crystal; symmetry; functional; result
Au₁₀Ga₂Bi; P1̄, no. 2; r²SCAN; "energy above the ground-state hull 75 meV per atom; crystal binding energy relative to isolated atoms 3.24 eV/atom; DOS at E_F 0.31 per eV per atom; bare Sommerfeld coefficient 9.5 mJ/(mol K²); volumetric mass density 15.42 g/cm3; formation energy with SOC 0.009 eV/atom"
SrCaTi₂O₆; R3, no. 146; r2SCAN, harmonic, at constant volume; molar heat capacity at constant volume at 298 K (harmonic, r²SCAN) 196 J/(mol K)